DFT results

r2SCAN+rVV10 predicts that HgInTeI (P3m1) has a hole mass (in the ab plane) of 1.8 m_e and a hole mass (along c) of 0.15 m_e.
r2SCAN gives Ba₃Si₅ (Cmcm) a unscreened plasma energy of free electrons of 2.21 eV, a least unscreened plasma energy over polarisations of 2.07 eV, a lowest plasmon of 11.56 eV, a sunlight absorbed by an opaque piece of 61 %, a daylight through a 10 nm film of 41 % and a width of hyperbolic range of 0.00 eV.
r2SCAN gives cadmium diphosphide (CdP₂) (I4₁22) a rms displacement along one axis at 298 K (Cd) of 0.119 Å and a rms displacement along one axis at 298 K (P) of 0.091 Å.
r2SCAN predicts that a (001) slab of Sc₂PtSi (Amm2) has an adsorption energy of whole H2S in r2SCAN of -0.62 eV.